DFT results

formula, symmetry, theory, result
Mn3FeCo4B4, Amm2, PET-OMat-S (machine-learned potential), cell volume 211.5 Å³; number of formula units Z 2
ZrMoWN3, Cmc21, DFT (PBEsol), unit-cell volume (24 atoms) 253.5 Å³
RuBiSe, P2_1/c, DFT (r2SCAN), unit cell volume 254.5 Å³; number of formula units Z 4; volume per atom 21.21 Å³
TiSrBaS4, I4mm, MACE-MPA-0 (machine-learned potential), conventional cell volume (Z = 2) 350.6 Å³
AuCl3, P21/c, DFT (LDA), unit cell volume 378.0 Å³; number of atoms in the cell 16
Sn2NiLa2, C2/m, DFT (r2SCAN), volume of the unit cell (Z = 4) 550.6 Å³; volume per atom 27.53 Å³
bcc tantalum, -, DFT (LDA), unit cell volume (2 atoms) 34.22 Å³
GaAsO3, R3m, hybrid DFT (HSE06), unit cell volume (hexagonal axes) 187.9 Å³; number of formula units Z 3
SiGe, Pmma, DFT (PBEsol), conventional cell volume 85.01 Å³; number of atoms in the cell 4
AlB2-type zirconium diboride, -, DFT (PBEsol), unit cell volume (3 atoms) 30.27 Å³
lithium nickel borate, C2/c, r2SCAN+U, conventional cell volume 447.8 Å³; number of atoms in the cell 48; volume per atom 9.330 Å³
breithauptite (nickel antimonide), P6_3/mmc, DFT (r2SCAN), conventional cell volume 68.48 Å³; number of formula units Z 2